Simulation summary

DFT (r2SCAN) predicts that the (100) facet of triclinic Pb2AuI7 [P-1] (4.3 Å film) has a surface energy of 0.09 J/m².
DFT (r2SCAN) gives the (100) facet of monoclinic Na2DyReO6 [P21/c] a surface energy of 1.08 J/m².
DFT (r2SCAN) predicts that the (10-1) facet of double perovskite Sr2TmSbO6 (outermost layer O, subsurface O and O) has a surface energy of 1.45 J/m².
DFT (r2SCAN) predicts that the (11-1) facet of monoclinic Ba(SCN)2 (barium thiocyanate) [C2/c] (outermost layer S, subsurface C) has a surface energy of 0.19 J/m².
DFT (r2SCAN) gives the (100) facet of monoclinic AcHO2 [P21] (17.0 Å film) a surface energy of 0.56 J/m².
DFT (r2SCAN) predicts that the (110) facet of cubic CsAlO2 (caesium aluminate) [Fd-3m] has a surface energy of 1.05 J/m².
DFT (r2SCAN) predicts that the (11-1) surface of Sc4V23FeGe24 [C2] has a surface energy of 1.88 J/m².
DFT (PBEsol) gives the (010) facet of monoclinic Ba2N2At [C2/c] (8.8 Å film) a surface energy of 0.43 J/m².
DFT (PBEsol) gives the (100) facet of tetragonal SrAg4 [I4/mmm] (6.4 Å film) a surface energy of 0.83 J/m².
DFT (r2SCAN) predicts that the (120) facet of orthorhombic AgCd2GaS4 [Pmn21] has a surface energy of 0.39 J/m².
DFT (r2SCAN) predicts that the (110) surface of YGaO3 [C2/c] (ending in O over Y) has a surface energy of 1.13 J/m².
DFT (PBEsol) gives the (001) surface of Co8Au [I4/mmm] (7.1 Å film) a surface energy of 2.65 J/m².
DFT (r2SCAN) predicts that the (10-10) facet of trigonal AlSiO3 [P-31m] (8.2 Å film) has a surface energy of 1.55 J/m².
DFT (r2SCAN) gives the (100) facet of monoclinic Li3WO4(OH) [Cc] a surface energy of 0.71 J/m².
SevenNet-0 (machine-learned potential) gives the (110) surface of SrMoF6 [I4/m] (8.7 Å film) a surface energy of 0.27 J/m².
DFT (r2SCAN) predicts that the (0001) facet of trigonal BaPdWO6 [P312] (outermost layer half a layer of Ba, subsurface 3 O) has a surface energy of 0.80 J/m².